Computed values

Compound & Symmetry & Method & Remark & Magnetization M [Bohr magnetons per atom] \\
\hline
YInSb2O8 & P2/c & HSE06 hybrid DFT & - & 0.0 \\
LuAcS$_{3}$ & Pnma, no. 62 & r2SCAN meta-GGA & - & 0.0 \\
MgCd(BF4)F3 & P-3 & r²SCAN+rVV10 & - & 0.0 \\
Ba$_{2}$Be$_{2}$SnO$_{6}$ & R$\bar{3}$m, no. 166 & r2SCAN meta-GGA & - & 0.0 \\
RhCoNiAl3 & P4mm & DFT (PBEsol) & - & 0.1 \\
ScZrAl$_{4}$ & P6$_{3}$mc, no. 186 & r2SCAN meta-GGA & - & 0.0 \\
Li2FeIO6 & R-3 & r²SCAN+U & - & 0.0 \\
HfTaCo$_{2}$ & Fm$\bar{3}$m, no. 225 & r2SCAN meta-GGA & - & 0.7 \\
LaFeBeB & Pc, no. 7 & r²SCAN+rVV10 & - & 0.0 \\
Lu$_{3}$CoAl$_{3}$Si$_{2}$ & P$\bar{6}$2m, no. 189 & DFT (PBE) & - & 0.0 \\
Hg2Mo3Te3 & P-6m2 & r²SCAN+rVV10 & - & 0.0 \\
Sm$_{2}$ScV$_{3}$O$_{12}$ & I4$_{1}$/amd, no. 141 & r2SCAN meta-GGA & 4f moments left out & 0.0 \\
LiCa$_{3}$SnSb & Pmc2$_{1}$, no. 26 & r2SCAN meta-GGA & - & 0.0 \\
RbRhSnBr$_{6}$ & R3, no. 146 & vdW-DF-cx & - & 0.0 \\
UTaN$_{2}$ & P6$_{3}$/mmc, no. 194 & r2SCAN meta-GGA & - & 0.0 \\
Pd$_{3}$CuH$_{2}$ & R$\bar{3}$m, no. 166 & r2SCAN meta-GGA & - & 0.0 \\
ordered Ge$_{0.5}$Si$_{0.5}$O$_{2}$ & Cmcm, no. 63 & r2SCAN meta-GGA & - & 0.0 \\
ZrGa$_{2}$ & I4$_{1}$/amd, no. 141 & r2SCAN meta-GGA & - & 0.0 \\
BaRuH$_{8}$ & Cmcm, no. 63 & r2SCAN meta-GGA & - & 0.0 \\
CeIrPt$_{2}$Si$_{2}$ & Cmmm, no. 65 & DFT (PBE) & - & 0.2 \\
CsNaSnSe2 & Pnma & r²SCAN+rVV10 & - & 0.0 \\
NaMnVBr$_{6}$ & C2, no. 5 & r²SCAN+U+rVV10 & the magnetic order is undecided & 0.8 \\
ThMnSnN & P2$_{1}$/m, no. 11 & r²SCAN+rVV10 & - & 0.0 \\
calcium hexaboride (CaB$_{6}$) & Pm$\bar{3}$m, no. 221 & r2SCAN meta-GGA & - & 0.0 \\
silicon arsenide (SiAs) & P$\bar{3}$m1, no. 164 & r2SCAN meta-GGA & - & 0.0 \\
LiPt$_{2}$Sb & Fm$\bar{3}$m, no. 225 & r2SCAN meta-GGA & - & 0.0 \\
Hf$_{2}$Hg & I4/mmm, no. 139 & r2SCAN meta-GGA & - & 0.0 \\
Lu2TlPb2 & I4/mmm & r2SCAN meta-GGA & - & 0.0 \\
RbCaCr$_{4}$As$_{4}$ & P4/mmm, no. 123 & DFT (PBE) & - & 1.0 \\
AcPd$_{2}$Pb & Fm$\bar{3}$m, no. 225 & r²SCAN+rVV10 & - & 0.0 \\
bismuth magnesium titanate (Bi$_{2}$MgTiO$_{6}$) & R3, no. 146 & r2SCAN meta-GGA & - & 0.0 \\
Na$_{2}$MgSn & P6$_{3}$/mmc, no. 194 & r²SCAN+rVV10 & - & 0.0 \\